Calculated properties

Q: What does PBE+U give for monoclinic BaF16Ni4Sr3 (#8)?
A: The volume of the conventional unit cell is 685.4 Å³, the number of formula units Z is 2 and the volume per atom is 14.28 Å³.

Task: estimate the DFT (PBEsol) result for rhombohedral C3Ge5PbSi7 (#160).
Answer: cell volume V (hexagonal axes, 48 atoms) 860.0 Å³ and volume per atom 17.92 Å³

Q: What does r2SCAN+rVV10 give for monoclinic INZr (#14)?
A: The cell volume V (12 atoms) is 292.4 Å³ and the volume per atom is 24.37 Å³.

Q: What does DFT (PBEsol) give for monoclinic GePbSi3 (#12)?
A: The unit cell volume (Z = 4) is 476.4 Å³.

Q: What does DFT (PBEsol) give for monoclinic Au2Cs3I (#15)?
A: The cell volume V is 1175 Å³ and the number of atoms in the cell is 24.

Q: What does HISS+SOC give for rhombohedral ordered GaAs0.8Sb0.2 (#160)?
A: The unit cell volume (hexagonal axes, 30 atoms) is 706.9 Å³ and the volume per atom is 23.56 Å³.

Q: What does DFT (r2SCAN) give for tetragonal AlPt3 (#139)?
A: The unit cell volume (Z = 2) is 119.5 Å³.

Task: estimate the DFT (PBEsol) result for triclinic MoPd3Se6Te2 (#1).
Answer: volume of the conventional unit cell (12 atoms) 249.4 Å³

Q: What does EAM (force field) give for tetragonal Ag3Cu2 (#99)?
A: The unit cell volume is 149.6 Å³, the number of atoms in the cell is 10 and the volume per atom is 14.96 Å³.

Task: estimate the PET-OMat-S (machine-learned potential) result for ScNbO4 (C2/c).
Answer: unit cell volume 274.2 Å³ and number of formula units Z 4

Task: estimate the EAM (force field) result for triclinic Co4Fe2NiPd3 (#1).
Answer: unit cell volume 124.6 Å³, number of atoms in the cell 10 and volume per atom 12.46 Å³

Q: What does Tersoff (force field) give for 2H-Ge?
A: The unit cell volume is 90.51 Å³ and the number of atoms in the cell is 4.

Q: What does SevenNet-0 (machine-learned potential) give for rhodochrosite (CMnO3) (#167)?
A: The conventional cell volume (hexagonal axes) is 322.6 Å³ and the number of atoms in the cell is 30.

Task: estimate the MEAM (force field) result for tetrataenite (FeNi).
Answer: cell volume (2 atoms) 23.02 Å³

Q: What does optB86b-vdW give for tetragonal Li2RaS4Si (#121)?
A: The unit cell volume (Z = 2) is 361.5 Å³.

Task: estimate the MACE-MPA-0 (machine-learned potential) result for rhombohedral CaFeLu2O6 (#148).
Answer: volume of the unit cell (hexagonal axes, Z = 3) 388.8 Å³

Task: estimate the rev-vdW-DF2 result for AuSn2 (Fm-3m).
Answer: volume of the conventional unit cell 320.0 Å³ and number of atoms in the cell 12

Task: estimate the DFT (r2SCAN) result for monoclinic Ag2Pd2Sc (#12).
Answer: conventional cell volume (10 atoms) 167.5 Å³

Task: estimate the DFT (LDA) result for rock-salt AgBr (Fm-3m).
Answer: conventional cell volume (Z = 4) 174.1 Å³

Q: What does DFT (r2SCAN) give for orthorhombic GaI6K3 (#36)?
A: The cell volume V is 1904 Å³ and the number of atoms in the cell is 40.

Task: estimate the PET-OMAD-S (machine-learned potential) result for orthorhombic Ag2CuSbSe4 (#25).
Answer: cell volume V 200.7 Å³, number of formula units Z 1 and volume per atom 25.08 Å³

Q: What does DFT (LDA) give for monoclinic Ag2C3CuN3S3 (#8)?
A: The cell volume V (Z = 2) is 454.6 Å³.

Q: What does DFT (PBEsol) give for monoclinic K2P4S7 (#15)?
A: The unit cell volume (Z = 4) is 1248 Å³.

Q: What does PET-MAD-S 1.6 (machine-learned potential) give for monoclinic AlN2Sc (#12)?
A: The volume of the unit cell is 157.3 Å³ and the number of formula units Z is 4.